GaZn2CuSe4 [I-4] by r2SCAN+rVV10 → unit cell volume 351.4 Å³, number of atoms in the cell 16
Nb8NiPt3 [C2/m] by HSE06 → unit-cell volume (Z = 2) 392.8 Å³
Hf6SrBaO12 [R3m] by PBE → volume of the unit cell (hexagonal axes) 806.2 Å³, number of formula units Z 3
CuTa2S4 [Pmn21] by r²SCAN → unit cell volume (Z = 2) 252.4 Å³
Ag6Cu2Ti [Immm] by PET-OMat-S (machine-learned potential) → unit cell volume 296.1 Å³, number of atoms in the cell 18, volume per atom 16.45 Å³
ScY3Ge2C [Immm] by r²SCAN → volume of the unit cell (Z = 2) 312.1 Å³
EuNaCl3 [Cmcm] by r2SCAN+rVV10 → unit cell volume 485.2 Å³, number of formula units Z 4, volume per atom 24.26 Å³
PtIrW2 [Pmmm] by r²SCAN → unit-cell volume 60.32 Å³, number of atoms in the cell 4